With DFT (r2SCAN), we obtain for orthorhombic AlB2Fe2Mn2Rh2 in Cmmm a shear elastic modulus of 120 GPa and a Young modulus of 303 GPa. Calculations on a native Bi interstitial in δ-B3BiO6 with hybrid DFT (HSE06) yield a (3+/5+) CTL above the VBM of 0.72 eV, a (3+/5+) CTL below the CBM of 4.65 eV, a (+/3+) CTL above the VBM of 3.04 eV, a (+/3+) CTL below the CBM of 2.33 eV, a (0/+) CTL above the VBM of 4.40 eV and a (0/+) CTL below the CBM of 0.98 eV. Calculations on orthorhombic AgCl2Cs2F2 in Cmce with r²SCAN+rVV10 shifted to the HSE06 gap yield a long-wavelength index of refraction of 1.78, a high-frequency dielectric constant of 3.17, a real refractive index (589 nm) of 1.89, a long-wavelength birefringence of 0.126, a birefringence at 589 nm of 0.120 and a photon energy hν at the 1 per micron onset of direct absorption of 2.87 eV. With GFN1-xTB (tight binding), we obtain for trigonal GeSiSn in P3m1 a lowest ω_opt(Γ) (< 0 if imaginary) of 30.14 1/cm. With DFT (r2SCAN), we obtain for Heusler Co2MnSi in Fm-3m (remark: without LO-TO splitting) a maximum zone-center phonon frequency (no LO-TO splitting) of 327 1/cm. With DFT (r2SCAN), we obtain for monoclinic scandium selenide (ScSe2) in C2/m a closest Se–Se contact distance of 2.34 Å and a nearest-neighbour Sc–Se distance of 2.69 Å. With r²SCAN+rVV10, we obtain for monoclinic GeLa4SbSe2 in P2/m a plasma frequency of 3.19 eV, a root-mean-square Fermi velocity of 6.52 ×10⁵ m/s, a ρ_0 × λ of 31.7 ×10⁻¹⁶ Ω m², a smallest intraband plasma frequency of 3.11 eV, a maximum plasma frequency of 3.26 eV and a resistivity–mean free path product along the best axis of 30.6 ×10⁻¹⁶ Ω m². Calculations on triclinic C18H32MnN2O8P2 in P-1 with r²SCAN+rVV10 yield a bulk/shear modulus ratio of 2.37, a compressional wave velocity of 4.33 km/s, a transverse speed of sound of 2.25 km/s, a Debye sound velocity v_D of 2.52 km/s, a Θ_D of 363 K and a lower limit of lattice thermal conductivity of 1.1 W/m·K. Calculations on triclinic C18H20Br2N4O6 in P-1 with hybrid DFT (HSE06) yield a calculated electronic band gap of 4.18 eV. Calculations on the (10-11) surface of sudburyite (PdSb) (top layer half a plane of Pd, then Sb) with DFT (r2SCAN) yield an outward relaxation of surface Pd atoms relative to the slab center of -1.08 Å. With r²SCAN + SOC, we obtain for electrons as charge carriers in beta-AuSe in C2/m (remark: The undoped crystal's own electrons and holes change the coefficient by 10 μV/K or more up to 10²⁰ per cm³ at 300 K, up to 10²⁰ at 600 K and up to 10²⁰ at 900 K, and the second set's often at heavier doping and lower temperature too. Those values hang on the overlap, and on giving electrons and holes the same relaxation time. r2SCAN can close a real gap. HSE06 gives these bands a gap of 0.15 eV) a thermoelectric power (TEP) at 900 K with doping of 1e+18 per cubic centimetre of -34 μV/K, a thermoelectric power (TEP) at 900 K with doping of 1e+19 per cubic centimetre of -38 μV/K, a thermoelectric power (TEP) at 900 K with doping of 1e+20 per cubic centimetre of -69 μV/K and a thermoelectric power (TEP) at 900 K with doping of 1e+21 per cubic centimetre of -60 μV/K. With DFT (r2SCAN), we obtain for Cr4ZnGeN2 in P-6m2 a Cr 3d orbital occupancy per atom of 4.8, a centroid of the occupied Cr 3d PDOS (E_F = 0) of -2.61 eV, a Zn 3d orbital occupancy per atom of 10, a centroid of the occupied Zn 3d PDOS (E_F = 0) of -7.09 eV, a Ge 4s orbital occupancy per atom of 1.4 and a centroid of the occupied Ge 4s PDOS (E_F = 0) of -9.47 eV. Calculations on cubic V-Mo-Fe compound V2MoFe in Fm-3m with DFT (r2SCAN) yield a lowest ω_opt(Γ) (< 0 if imaginary) of 232.5 1/cm. Calculations on a vacancy on the Te sublattice in orthorhombic CdSeTe4Zn4 in Imm2 (site 4d at 0 0.1 0.28) with hybrid DFT (HSE06) yield a (0/2+) CTL above the VBM of 0.88 eV, a (0/2+) CTL below the CBM of 1.15 eV, a (2-/0) CTL above the VBM of 1.75 eV and a (2-/0) CTL below the CBM of 0.28 eV. With DFT (r2SCAN), we obtain for rhombohedral La-Mg-Ag-Zn compound La4MgAgZn2 in R-3m a main component V_zz of the EFG tensor at Zn of 0.28 ×10²¹ V/m², an EFG asymmetry (Zn) of 0.00, an absolute value of eQV_zz/h at the zinc nucleus of 0.813 MHz and a highest Zn NQR frequency of 0.244 MHz. With r²SCAN+U, we obtain for Ag4NiF6 in P4/mnc an average Bader volume of Ag of 17.6 Å^3, an average Bader volume of Ni of 8.0 Å^3 and an average Bader volume of F of 12.3 Å^3. With hybrid DFT (HSE06), we obtain for the (0 0 1) surface of open-framework Si (Si24) (top layer Si, then Si and Si, from the bulk band edges) a surface ionisation energy of 4.92 eV. Experimentally, Si (Fd-3m) has a surface ionisation energy of 5.15 eV (single crystal, (001) face, 2x1 reconstructed clean surface). With GW (G0W0 from r²SCAN), we obtain for Ge2SeTe in Cm (+1.5% biaxial strain in the (001) plane) a calculated electronic band gap of 0.65 eV. With DFT (r2SCAN), we obtain for AgIn2SbTe2 in I-4m2 (remark: without LO-TO splitting) a maximum zone-center phonon frequency (no LO-TO splitting) of 177 1/cm. With DFT (r2SCAN), we obtain for CoSn4 in Ccce a nearest-neighbour Co–Sn distance of 2.67 Å. With DFT (r2SCAN), we obtain for tetragonal yttrium nickel rhodium silicide (YNiRhSi2) in I-4m2 an elastic stiffness C11 of 243 GPa, an elastic stiffness C12 of 86.9 GPa, an elastic stiffness C13 of 117 GPa, an elastic stiffness C33 of 252 GPa, an elastic stiffness C44 of 97.2 GPa and an elastic stiffness C66 of 73.2 GPa. With HSE06 + SOC, we obtain for positive charge carriers (holes) in trigonal hafnium zirconium selenide (HfZr2Se6) in P-3m1 a thermoelectric power (TEP) at 600 K with doping of 1e+18 per cubic centimetre of 573 μV/K, a thermoelectric power (TEP) at 600 K with doping of 1e+19 per cubic centimetre of 378 μV/K and a thermoelectric power (TEP) at 600 K with doping of 1e+20 per cubic centimetre of 193 μV/K. With DFT (r2SCAN), we obtain for Ni2ZnGa2 in P-3m1 an average Bader charge of Ni of -0.42 e, an average Bader charge of Zn of 0.28 e and an average Bader charge of Ga of 0.28 e. With DFT (r2SCAN), we obtain for the tetragonal Ta-Nb-In compound Ta4Nb5In(1 0 0) surface in P4/mmm (top layer Ta4In, then 5 Nb and, on the other side, top layer 5 Nb, then Ta4In) an average surface formation energy of 2.44 J/m^2 and an average of the principal surface stresses (mean of both faces, tension positive) of 1.4 N/m.